Simulation summary

| crystal | symmetry | theory | powder SHG coefficient [pm/V] | largest nonlinear optical coefficient d with fundamental and second harmonic polarised in the same direction [pm/V] | Miller's rule coefficient Δ [pm/V] |
|---|---|---|---|---|---|
| ordered Mg0.5Zn0.5S | #8 | r2SCAN meta-GGA | 2.28 | 4.49 | 0.052 |
| Ba2Ag2TeSeF2 | #99 | r2SCAN meta-GGA | 3.14 | 3.73 | 0.038 |
| CdBeTe2 | #122 | r2SCAN meta-GGA | 27.3 | 37.3 | 0.106 |
| MgInGaTe4 | #82 | r2SCAN meta-GGA | 64.0 | 87.4 | 0.207 |
| Mg2ZnO3 | #9 | r2SCAN meta-GGA | 1.68 | 2.46 | 0.155 |
| SrBr2·6H2O | #150 | r2SCAN meta-GGA | 0.24 | 0.35 | 0.070 |
| ferroelectric LiTaO3 | #161 | r2SCAN meta-GGA | 7.09 | 14.0 | 0.149 |
| Ba5Sb2O10 | Cmc21 | r2SCAN meta-GGA | 0.95 | 1.51 | 0.045 |
| CuInSe2 | #121 | r2SCAN meta-GGA | 24.2 | 33.1 | 0.115 |
| chalcopyrite Ga0.5Al0.5As | - | r2SCAN meta-GGA | 45.7 | 62.4 | 0.071 |